{"compound": "Mg₂PtAu", "space_group": "P4/mmm, tetragonal", "method": "r²SCAN", "unit cell volume (Z = 1) [Å³]": 65.76, "volume per atom [Å³]": 16.44}
{"compound": "CsHgSb", "space_group": "I4/mmm", "method": "r²SCAN+rVV10", "volume of the unit cell (24 atoms) [Å³]": 1329}
{"compound": "Y₃Rh₉Sn₃B₂", "space_group": "P6̄2m, hexagonal", "method": "r²SCAN", "cell volume (Z = 1) [Å³]": 269.4}
{"compound": "Sr2Ni4Mg3Zn3", "space_group": "Cmmm", "method": "OFR2", "unit cell volume [Å³]": 426.5, "number of atoms in the cell": 24, "volume per atom [Å³]": 17.77}
{"compound": "Cd₅SSe₃Te", "space_group": "R3m, rhombohedral", "method": "Stillinger-Weber (force field)", "volume of the conventional unit cell (hexagonal axes) [Å³]": 847.2, "number of formula units Z": 3}
{"compound": "ordered Rb₀.₅Li₀.₅PrS₂", "space_group": "Cmcm, orthorhombic", "method": "r²SCAN+rVV10", "volume of the conventional unit cell [Å³]": 839.4, "number of atoms in the cell": 32, "volume per atom [Å³]": 26.23}
{"compound": "Li₃MnAl₃O₈", "space_group": "R3̄m, rhombohedral", "method": "r²SCANh", "unit cell volume (hexagonal axes) [Å³]": 386.6, "number of atoms in the cell": 45, "volume per atom [Å³]": 8.590}
{"compound": "Zr₇Cr₆", "space_group": "R3̄m, rhombohedral", "method": "r²SCAN", "unit cell volume (hexagonal axes) [Å³]": 667.3, "number of atoms in the cell": 39, "volume per atom [Å³]": 17.11}
{"compound": "Gd4BiSbO4", "space_group": "P4/mmm", "method": "GGA-PBEsol", "unit cell volume (Z = 1) [Å³]": 199.1}
{"compound": "Pb₅SnZnSe₇", "space_group": "R3m, rhombohedral", "method": "r²SCAN", "unit cell volume (hexagonal axes, 42 atoms) [Å³]": 1169, "volume per atom [Å³]": 27.82}
{"compound": "VMoFe₂", "space_group": "P4/mmm, tetragonal", "method": "GGA-PBEsol", "unit-cell volume (4 atoms) [Å³]": 48.08, "volume per atom [Å³]": 12.02}
{"compound": "GaNb4S8", "space_group": "F-43m", "method": "BEEF-vdW", "unit-cell volume [Å³]": 1030, "number of formula units Z": 4}
{"compound": "MoAg", "space_group": "Cmmm", "method": "EAM (force field)", "remark": "doubtful: it relaxed to a cell whose proportions differ from the given one's by over 8%", "unit cell volume (Z = 2) [Å³]": 69.34, "volume per atom [Å³]": 17.33}
{"compound": "disilver chromate (Ag₂CrO₄)", "space_group": "Pnma, orthorhombic", "method": "HSE", "volume of the unit cell (28 atoms) [Å³]": 405.4, "volume per atom [Å³]": 14.48}
{"compound": "antimony oxysulfide (Sb₂OS₂)", "space_group": "P4/nmm, tetragonal", "method": "MACE-MPA-0+D3(BJ) (machine-learned potential)", "volume of the conventional unit cell [Å³]": 197.5, "number of atoms in the cell": 10}
{"compound": "YBi₂HO₄", "space_group": "P4/mmm, tetragonal", "method": "r²SCAN", "unit cell volume (Z = 1) [Å³]": 126.4, "volume per atom [Å³]": 15.80}
{"compound": "iron(III) selenite (Fe₂(SeO₃)₃)", "space_group": "P6₃/m, hexagonal", "method": "HSE", "unit-cell volume (Z = 2) [Å³]": 413.3}
{"compound": "UIr₃B₂", "space_group": "P6/mmm, hexagonal", "method": "r²SCAN", "unit cell volume (6 atoms) [Å³]": 81.12}
{"compound": "B₃AlN₂Sb₂", "space_group": "P3m1, trigonal", "method": "MACE-MPA-0 (machine-learned potential)", "unit cell volume (Z = 1) [Å³]": 104.8, "volume per atom [Å³]": 13.10}
{"compound": "Co₂FeIn", "space_group": "Immm, orthorhombic", "method": "MACE-MPA-0 (machine-learned potential)", "unit cell volume [Å³]": 106.9, "number of formula units Z": 2, "volume per atom [Å³]": 13.36}
{"compound": "AlInB2Sb3As", "space_group": "Cm", "method": "rev-vdW-DF2", "unit-cell volume [Å³]": 750.3, "number of atoms in the cell": 32, "volume per atom [Å³]": 23.45}
{"compound": "MgPtO₃", "space_group": "C2/m, monoclinic", "method": "r²SCAN", "cell volume V (Z = 4) [Å³]": 223.4}
{"compound": "La₃GdO₆", "space_group": "P3m1, trigonal", "method": "MACE-MPA-0 (machine-learned potential)", "unit cell volume (Z = 1) [Å³]": 160.1, "volume per atom [Å³]": 16.01}
{"compound": "Ga₄BNP₄", "space_group": "Cm, monoclinic", "method": "PET-OMAD-S (machine-learned potential)", "unit cell volume (Z = 2) [Å³]": 323.8, "volume per atom [Å³]": 16.19}
{"compound": "Cd₅ZnS₅Te", "space_group": "P3m1, trigonal", "method": "Stillinger-Weber (force field)", "unit-cell volume [Å³]": 302.4, "number of atoms in the cell": 12}
{"compound": "RbYPuCl₆", "space_group": "P3̄1c, trigonal", "method": "r²SCAN+U", "cell volume V (Z = 2) [Å³]": 631.6, "volume per atom [Å³]": 35.09}
{"compound": "Cs₂HgSiTe₄", "space_group": "P1̄, triclinic", "method": "r²SCAN+rVV10", "cell volume V (Z = 4) [Å³]": 1295}
{"compound": "ordered In₀.₅Ga₀.₅S", "space_group": "P6̄m2, hexagonal", "method": "PBE+D3(BJ)", "conventional cell volume (8 atoms) [Å³]": 190.1, "volume per atom [Å³]": 23.76}
{"compound": "vacancy-ordered layered perovskite caesium bismuth bromide", "method": "rev-vdW-DF2", "unit-cell volume [Å³]": 547.8, "number of formula units Z": 1}
{"compound": "Sr3As2", "space_group": "P-3m1", "method": "r²SCAN", "remark": "doubtful: it relaxed to a cell whose proportions differ from the given one's by over 8%", "volume of the conventional unit cell [Å³]": 168.0, "number of atoms in the cell": 5}
{"compound": "PbCdSe₂", "space_group": "R3̄m, rhombohedral", "method": "PET-OMAD-S (machine-learned potential)", "volume of the conventional unit cell (hexagonal axes, Z = 3) [Å³]": 302.2}
{"compound": "ScZrZnCd", "space_group": "I4/mmm", "method": "HSE", "unit cell volume [Å³]": 324.4, "number of atoms in the cell": 16}